1. Ti₁₀Co₃Sb₃ in P6̄2m: DFT-PBE volume of the unit cell (Z = 1) 264.8 Å³
2. WMoAgAl₉ in P312: DFT-r2SCAN unit cell volume (12 atoms) 184.3 Å³
3. Lu₂SiCl₂ in R3̄m: r²SCAN+rVV10 volume of the conventional unit cell (hexagonal axes, Z = 3) 366.0 Å³
4. tin disulfide in Cmc2₁: r²SCAN+D3(BJ) unit cell volume 275.9 Å³, number of formula units Z 4
5. Mn₃Al₃SiGe₂ in Fmm2: MACE-MPA-0 (machine-learned potential) conventional cell volume (36 atoms) 454.5 Å³
6. PtAu₂Cu₉ in P3̄m1: optPBE-vdW unit cell volume 162.2 Å³, number of atoms in the cell 12
7. MgAgInSn in P3m1: DFT-PBEsol unit-cell volume (Z = 1) 96.07 Å³
8. TiMoRu₃Ni₃ in P4mm: DFT-r2SCAN cell volume V (Z = 1) 103.1 Å³
9. HfSnO4 in P-4m2: DFT-PBE unit-cell volume 69.82 Å³, number of formula units Z 1
10. Cu3Au-type MnZn₃: DFT-PBEsol (remark: not the ground state) cell volume V (Z = 1) 52.15 Å³
11. YScGaN₃ in P3m1: PET-MAD-S 1.6 (machine-learned potential) cell volume (Z = 1) 70.29 Å³
12. cubic BaCl2 in Fm-3m: PBE+D3(BJ) unit cell volume (12 atoms) 386.7 Å³
13. In₅ScN₆ in P31m: PET-OMat-S (machine-learned potential) unit cell volume 190.2 Å³, number of formula units Z 1
14. Li₃SbSSe₃ in R3m: r²SCAN0 unit cell volume (hexagonal axes) 741.6 Å³, number of atoms in the cell 24
15. LaV2Cu2 in P-3m1: DFT-r2SCAN cell volume (60 atoms) 1075 Å³
16. Zr3Si3N8 in R-3m: DFT-PBEsol cell volume (hexagonal axes, Z = 3) 454.5 Å³
17. Ag₂In₂Bi in Cm: PET-OMAD-S (machine-learned potential) volume of the unit cell 225.0 Å³, number of atoms in the cell 10
18. Fe₃Cu₃C₂ in R32: PET-OMat-S (machine-learned potential) unit cell volume (hexagonal axes) 248.7 Å³, number of atoms in the cell 24
19. TaNb₂C₃ in P3̄m1: PET-OMat-S (machine-learned potential) unit-cell volume 68.21 Å³, number of atoms in the cell 6
20. Mg₄Al₆O₁₂S in I4̄3m: SevenNet-l3i5+D3(BJ) (machine-learned potential) volume of the conventional unit cell (Z = 2) 632.3 Å³
21. AlIn2GaO6 in P-6m2: PET-OMat-S (machine-learned potential) cell volume 116.3 Å³, number of formula units Z 1, volume per atom 11.63 Å³
22. Ti3Ag in P4/nmm: EAM (force field) conventional cell volume 142.5 Å³, number of atoms in the cell 8
23. Na2PtC2 in P-3m1: DFT-PBEsol cell volume V (Z = 1) 90.34 Å³
24. NaBeAlP2 in P21/m: DFT-HSE06 cell volume 177.6 Å³, number of formula units Z 2